Simulation summary

Q: What does r2SCAN+rVV10 give for ZrSiTe₄ (Cmc2₁, no. 36) (at a temperature of 600 K)?
A: The median group velocity vg of the heat carriers in the direction of maximum thermal conductivity is 1.5 km/s and the median phonon scattering time for heat-carrying modes in the direction of best heat conduction is 11 ps.

Task: estimate the hybrid DFT (HSE06) result for a random substitutional alloy of Nb₁.₂₅Bi₀.₇₅O₅ (C2/c, no. 15).
Answer: calculated energy gap 2.35 eV